First-principles data

compound	symmetry	method	result
FeP4	C2221	r²SCAN	effective mass of electrons 0.70 m_e
MgCoF<sub>5</sub>	C2/c, no. 15	r2SCAN+U	ΔE<sub>f</sub> -2.83 eV per atom